formula, space group, method, ΔH_f [eV atom⁻¹]
Y3CrAl3Sn2 intermetallic, P-62m, r2SCAN, -0.57
AgZn3(CO3)4, C2, r2SCAN, -1.38